First-principles data

## TiBr2Cl (space group Amm2, #38)
PBEsol+DMFT results
Sommerfeld coefficient γ: 16.260 mJ/(mol K²)

## intermetallic V7Cr (space group I4/mmm, #139)
PBEsol+DMFT results
Sommerfeld coefficient γ: 38.984 mJ/(mol K²)

## intermetallic CoNiCu2 (space group P3m1, #156)
PBEsol+DMFT results
Sommerfeld coefficient γ: 44.52 mJ/(mol K²)

## Ti2CO, (110) film, about 8 Å thick
PBEsol+DMFT results
Sommerfeld coefficient γ: 4.972 mJ/(mol K²)

## niobium oxide (NbO) (space group Pm-3m, #221), +2.25% shear strain between [001] and [110]
PBEsol+DMFT results
Sommerfeld coefficient γ: 2.536 mJ/(mol K²)
experiment: unstrained NbO (ordered defect NaCl, Pm-3m): Sommerfeld coefficient = 2.48 mJ/(mol K²)

## RuSbAs (space group P21/c, #14)
PBEsol+DMFT results
Sommerfeld coefficient γ: 4.365 mJ/(mol K²)

## titanium niobium molybdenum selenide (Ti2NbMoSe8) (space group Cm, #8)
PBEsol+DMFT results
Sommerfeld coefficient γ: 33.20 mJ/(mol K²)

## YFeIrSi2 (space group I-4m2), +1% biaxial strain in the (001) plane
PBEsol+DMFT results
Sommerfeld coefficient γ: 5.915 mJ/(mol K²)

## intermetallic Co2CuAl (space group Fmmm, #69)
PBEsol+DMFT results
Sommerfeld coefficient γ: 43.32 mJ/(mol K²)

## calcium ruthenium arsenide (CaRuAs) (space group P4/nmm, #129), on the lattice of BaRuAs
PBEsol+DMFT results
Sommerfeld coefficient γ: 6.399 mJ/(mol K²)

## intermetallic Co3AgCu3 (space group Imm2, #44)
PBEsol+DMFT results
Sommerfeld coefficient γ: 109.06 mJ/(mol K²)

## barium chromium nickel arsenide (BaCrNiAs2) (space group I-4m2, #119)
PBEsol+DMFT results
Sommerfeld coefficient γ: 30.885 mJ/(mol K²)

## hafnium iron germanide (HfFeGe) (space group P4/nmm, #129)
PBEsol+DMFT results
Sommerfeld coefficient γ: 4.083 mJ/(mol K²)

## strontium rhodium oxide (SrRh2O6) (space group P-31m, #162)
PBEsol+DMFT results
Sommerfeld coefficient γ: 22.284 mJ/(mol K²)

## LaZrCo2 (space group P4/mmm)
PBEsol+DMFT results
Sommerfeld coefficient γ: 16.196 mJ/(mol K²)

## molybdenum vanadium platinum selenide (MoVPt2Se8) (space group P2/m, #10)
PBEsol+DMFT results
Sommerfeld coefficient γ: 61.79 mJ/(mol K²)